PBEsol run on Hf3Nb3SnSb in R3 finished: volume of the conventional unit cell (hexagonal axes, 24 atoms) = 465.3 Å³
PBEsol run on InZrCu4 in F-43m finished: volume of the conventional unit cell = 343.1 Å³, number of formula units Z = 4, volume per atom = 14.29 Å³
r²SCAN run on Li2AgHgF8 in P-1 finished: volume of the conventional unit cell (Z = 1) = 151.4 Å³, volume per atom = 12.62 Å³
PBEsol run on V6TeSe in Pm-3 finished: volume of the conventional unit cell = 108.1 Å³, number of formula units Z = 1, volume per atom = 13.51 Å³
r²SCAN run on Na4Pt3RhO8 in C2/m finished: volume of the conventional unit cell = 388.2 Å³, number of formula units Z = 2
r2SCAN+U run on HfTi3O5 in P2_1 finished: volume of the conventional unit cell (Z = 8) = 817.9 Å³, volume per atom = 11.36 Å³
PBEsol run on TiTa2V2C4As in P63/mmc finished: volume of the conventional unit cell = 220.0 Å³, number of atoms in the cell = 20, volume per atom = 11.00 Å³
PET-OMAD-S (machine-learned potential) run on ZrTi2N3 in I4/mmm finished: volume of the conventional unit cell (12 atoms) = 123.0 Å³, volume per atom = 10.25 Å³